DFT results

compound, symmetry, theory, remark, result
breithauptite (NiSb), "P63/mmc, no. 194", AM05, -, unit cell volume 67.75 Å³; number of formula units Z 2
ScCuS2, "P3m1, no. 156", optB88-vdW, -, unit cell volume (Z = 1) 73.56 Å³
Nb4Ru5Zn, "P4/mmm, no. 123", MACE-MPA-0 (machine-learned potential), -, unit cell volume (Z = 1) 157.0 Å³; volume per atom 15.70 Å³
MoRuGe, "P-6m2, no. 187", OFR2, -, unit cell volume (3 atoms) 43.12 Å³
CdScInS4, Imma, r²SCAN, -, unit cell volume (Z = 4) 640.1 Å³
TiTaO4, Pmma, PET-OMat-S (machine-learned potential), doubtful: it relaxed to a cell whose proportions differ from the given one's by over 8%, unit cell volume (Z = 2) 222.3 Å³
CoNi, "P4/nmm, no. 129", r²SCAN, -, unit cell volume 42.48 Å³; number of formula units Z 2
CMn2, "P-3m1, no. 164", r²SCAN, -, unit cell volume 31.22 Å³; number of atoms in the cell 3
InGa2P3, P3m1, PET-OMAD-S (machine-learned potential), -, unit cell volume 131.1 Å³; number of atoms in the cell 6
EuGa, "C2/m, no. 12", PBEsol, -, unit cell volume 382.3 Å³; number of formula units Z 8
CdHg6S7, R3m, r²SCAN, -, unit cell volume (hexagonal axes) 1090 Å³; number of atoms in the cell 42
ZnY6SiN8, "Pm, no. 6", WC, -, unit cell volume 249.8 Å³; number of atoms in the cell 16; volume per atom 15.61 Å³
TiAuCl6, "P-1, no. 2", rVV10, -, unit cell volume 189.9 Å³; number of formula units Z 1
PtS2Cl2, "C2/m, no. 12", r2SCAN+D3(BJ), -, unit cell volume (10 atoms) 207.4 Å³
MnPu2N3, "Immm, no. 71", r²SCAN, -, unit cell volume 158.2 Å³; number of formula units Z 2; volume per atom 13.18 Å³
Ti2TaNbN4, R3m, PBEsol, -, unit cell volume (hexagonal axes) 238.1 Å³; number of formula units Z 3; volume per atom 9.921 Å³
PdNi4, "I4/m, no. 87", PBEsol, -, unit cell volume (10 atoms) 113.0 Å³
V2CN, P4/mmm, MACE-MPA-0 (machine-learned potential), -, unit cell volume (4 atoms) 35.21 Å³
ScGaN2, "P4/mmm, no. 123", LDA, -, unit cell volume 40.82 Å³; number of formula units Z 1
HgZn2SeTe2, "C222, no. 21", HSE06, -, unit cell volume (12 atoms) 312.2 Å³
La2CuRuO6, "P-1, no. 2", r²SCAN, -, unit cell volume 249.8 Å³; number of atoms in the cell 20
LiNiCuSi, "F-43m, no. 216", r²SCAN, -, unit cell volume 174.4 Å³; number of formula units Z 4
ZnPI, Cmcm, LDA, -, unit cell volume 309.5 Å³; number of atoms in the cell 12
Sr2RhCu3Ga4, "P-4m2, no. 115", r²SCAN, -, unit cell volume (Z = 1) 187.6 Å³